At the DFT-r2SCAN level, the (001) surface of Ag4P2S7 (space group C2/c) (ending in Ag over S, from the bulk band edges) shows a surface ionization potential of 6.0 eV. According to DFT-r2SCAN, a (101) slab of LaCeLuPN<sub>5</sub> (space group Fmmm, no. 69) has a surface ionization potential of 4.3 eV. At the DFT-r2SCAN level, a (110) slab of Sc<sub>3</sub>SbO<sub>7</sub> (space group C222<sub>1</sub>, no. 20) (terminated by a half-occupied layer of O, with O, O, 2 Sc, 2 Sc, O, O, 2 O and 2 O beneath, from the bulk band edges) shows a surface ionization potential of 7.1 eV. According to DFT-r2SCAN, a (10-11) slab of K<sub>2</sub>SrNb<sub>6</sub>Cl<sub>18</sub> (space group R-3, no. 148) (terminated by a half-occupied layer of Sr, with Cl beneath, from the bulk band edges) has a surface ionization potential of 5.2 eV.